First-principles data

We ran r2SCAN meta-GGA on wadeite (K2ZrSi3O9) (remark: without LO-TO splitting) and found that its highest-frequency Γ mode without LO–TO splitting is 1156 cm⁻¹. When YAg2Si2 (space group #139) is calculated with DFT (PBEsol) (remark: without LO-TO splitting), the highest-frequency Γ mode without LO–TO splitting is 490 cm⁻¹.